We ran r2SCAN on intermetallic BaZn3Al2 in P6/mmm, No. 191 and found that its net moment per formula unit is 0.00 μB.

We ran r²SCANh on potassium silver rhenium bromide (KAgReBr6) in P312, No. 149 (remark: another spin order may be lower) and found that its total magnetic moment is 3.00 μB/formula unit.

When intermetallic CoAg3Cu2 in C2/m, No. 12 is calculated with PBEsol+SOC (remark: another spin order may be lower), the magnetic moment per formula unit is 1.50 μB.

When scandium telluride (Sc5Te3) in P6_3/mcm, No. 193 is calculated with r²SCAN+rVV10 (remark: the magnetic order is undecided), the magnetic moment is 0.00 μB per formula unit.

When cobalt rhodium niobium oxide (CoRhNbO6) in P4_2nm, No. 102 is calculated with r²SCAN+U, the M_tot per f.u. is 1.00 μB.

We ran LDA on calcium cobalt oxide (Ca3CoO6) in C2/m, No. 12 (remark: another spin order may be lower) and found that its total magnetic moment is 2.96 μB per formula unit.

When iron gallium telluride (FeGa2Te4) in P-42m, No. 111 is calculated with HSEsol (remark: not the ground state), the total magnetic moment is 4.00 μB/formula unit.

We ran r2SCAN on strontium gadolinium aluminum oxide (Sr2GdAlO5) in Fmmm, No. 69 and found that its magnetic moment is 0.00 μB per formula unit.

When vanadium iron silicide (VFe3Si2) in P-3m1, No. 164 is calculated with r2SCAN, the M_tot per f.u. is 0.00 μB.

We ran r²SCAN+U on cadmium vanadium oxide (CdV4O10) in P-1, No. 2 (remark: the magnetic order is undecided) and found that its total spin moment is 2.00 μB/formula unit.

When lithium iron iodide (LiFeI4) in I-4, No. 82 is calculated with r²SCAN+rVV10, the net moment is 0.00 μB/formula unit.

We ran r2SCAN on scandium vanadium molybdenum carbide (Sc2VMoC4) in P6_3/mmc, No. 194 and found that its magnetic moment is 0.00 μB/formula unit.

We ran r2SCAN on neodymium osmium boride (Nd2Os3B5) in C2, No. 5 (remark: 4f moments left out) and found that its magnetic moment is 0.00 μB/formula unit.

When CuAsSe2 in Cmc21 is calculated with r²SCAN+rVV10, the net moment is 0.00 μB/formula unit.

When Mn5Sn(PO4)6 in P1, No. 1 is calculated with r²SCAN+U, the total spin moment per formula unit is 5.00 μB.

When KTi4C2O3 in P63/mmc is calculated with r2SCAN, the magnetic moment is 0.00 μB/formula unit.